BaMo2(PO4)3 (space group No. 167) / HSE06 / maximum magnitude of the atomic-sphere moment μ(Mo) 1.43 μ_B
CsMgUF6 (space group No. 74) / r2SCAN+U / energy above hull (E_hull) 57 meV atom⁻¹ / density ρ 5.45 g cm⁻³
LaPd2Si (space group Cmcm) / r2SCAN / 3p orbital population per Si atom (occupied states) 2.8 / band center ε_3p − EF of occupied Si states -3.39 eV
non-crystalline Al2HfO5, germanium atom occupying an aluminum site / HSE06 (remark: this method missed its lab check; a learned potential made the glass) / σ[ε_vert(0→+1) − E_VBM] over sites 0.45 eV / σ[ε_vert(0→-1) − E_VBM] over sites 0.39 eV / σ[ε_vert(-1→0) − E_VBM] over sites 0.36 eV
Zr3Ir2PdZnAl2 (space group No. 38) / r2SCAN / palladium electric field gradient (Vzz) 7.39 ×10²¹ V/m² / asymmetry parameter η of the Pd EFG tensor 0.35 / unsigned quadrupole coupling constant (QCC) of Pd 118 MHz / maximum palladium nuclear quadrupole resonance (NQR) frequency 34.6 MHz / zinc electric field gradient (Vzz) 2.72 ×10²¹ V/m² / asymmetry parameter η of the Zn EFG tensor 0.27
ZrNiCuAl (space group P-3m1), neutral Ni vacancy, 32-atom cell, from the pure elements / HSE06 (remark: doubtful: it includes the strain energy of another functional's geometry) / formation energy 1.97 eV
RhAsP (space group P21) / r2SCAN / elastic modulus c46 -25.8 GPa
BeGeN2 (space group Pna21), interstitial Ge, in equilibrium with the phases into which the crystal would decompose / r2SCAN with HSE06 band edges (remark: further charges may be stable) / E_form at the VBM (q = +2) 5.03 eV / E_form at the VBM (q = +1) 8.60 eV / E_form at the VBM (q = 0) 11.16 eV / E_form at the VBM (q = -1) 14.75 eV
Sc2AsTe (space group R-3m) / r2SCAN / Sc 3d PDOS at EF (states/eV/Sc atom) 0.82 / As 4s PDOS at EF (states/eV/As atom) 0.004 / As 4p PDOS at EF (states/eV/As atom) 0.053 / Te 5s PDOS at EF (states/eV/Te atom) 0.004 / Te 5p PDOS at EF (states/eV/Te atom) 0.078
RuGe (space group No. 221) / r2SCAN / isotropic shear modulus μ (Hill approximation) 76.90 GPa / VRH-averaged elastic modulus E 207.7 GPa / single-crystal elastic constant C11 434.1 GPa / single-crystal elastic constant C12 129.8 GPa / single-crystal elastic constant C44 46.89 GPa / νH 0.350
Dion–Jacobson layered perovskite RbCa2Ta3O10 / r2SCAN / 4p orbital population per Rb atom (occupied states) 6.0 / normalized first moment of the occupied Rb 4p projected density of states about the VBM -8.82 eV / 5d orbital population per Ta atom (occupied states) 2.4 / normalized first moment of the occupied Ta 5d projected density of states about the VBM -3.72 eV / 2p orbital population per O atom (occupied states) 5.0 / normalized first moment of the occupied O 2p projected density of states about the VBM -2.31 eV
NaLiZnO2 (space group No. 12) / HSE06 / calculated lowest direct bandgap 3.419 eV
MgNbO3 (space group No. 161) / r2SCAN / smallest principal plasma frequency ħω_p 1.35 eV / second-largest principal plasma energy ħω_p as a fraction of the largest 0.70 / solar absorptivity of a planar surface 57 % / visible light transmittance of a film 10 nm thick 99 % / Q_LSP (−ε′/ε″) at 633 nm 0.00 / R at 633 nm 26 %
C10H8O6Zn (space group No. 15) / r2SCAN with spin–orbit coupling / magnitude of the valence-band spin splitting 0.00 meV / k-linear spin-splitting coefficient of the valence band 0.00 eV Å / conduction band spin-splitting energy 0.00 meV / coefficient α of the linear-in-k spin splitting in the conduction band 0.00 eV Å
TiW3 (space group Immm) / r2SCAN / incompressibility 256 GPa
Nb5Ga3 (space group No. 140) / HSE06 / calculated bandgap energy 0.00 eV [measured: band gap 0 eV (tetragonal, a metal, no gap)]
MoP2 (space group No. 36) / r2SCAN / optical absorption per unit volume of a small spherical particle in water between 400 and 700 nm 6.7 μm²/μm³ / optical absorption per unit volume of a small spherical particle in water between 700 and 1350 nm 2.1 μm²/μm³
RbGdCdS3 (space group No. 63) / r2SCAN+rVV10 shifted to the HSE06 gap / direct absorption onset at α = 1 μm⁻¹ 3.71 eV / calculated absorption edge offset above Eg 0.08 eV / direct absorption onset at α = 10 μm⁻¹ 3.90 eV / direct contribution to the absorption coefficient at 589 nm 0.00 per μm / theoretical maximum power conversion efficiency of a 0.5 μm thick solar cell from direct absorption 0.5 %
LiY3Si2O8F2 (space group C2/c), electrons / r2SCAN with spin–orbit coupling / thermopower S with 1e+18 carriers/cm³ at room temperature -480 μV K⁻¹ / thermopower S with 1e+19 carriers/cm³ at room temperature -286 μV K⁻¹ / thermopower S with 1e+20 carriers/cm³ at room temperature -117 μV K⁻¹ / thermopower S with 1e+21 carriers/cm³ at room temperature -43 μV K⁻¹
ZrPdAs2 (space group No. 129) / r2SCAN / optical reflectivity R at 450 nm 56 % / optical reflectivity R at 550 nm 56 % / optical reflectivity R at 633 nm 60 % / optical reflectivity R at 650 nm 61 %
SrAuAs (space group No. 187), (0001) in-plane biaxial strain of -2.4% / PBEsol / mean atomic volume 23.6 A^3/atom
CrPO4F (space group No. 15) / r2SCAN+rVV10 / maximum atom-resolved spin moment 1.844 μ_B
EuPdTl2 (space group Cmcm) / r2SCAN / total magnetic moment per atom 1.78 μB/atom
Nb4Cr2Si5 (space group No. 72) / r2SCAN, with independent particles / extinction coefficient κ of the film at a wavelength of 365 nm 2.57 / thin-film refractive index (n) at λ = 365 nm 3.15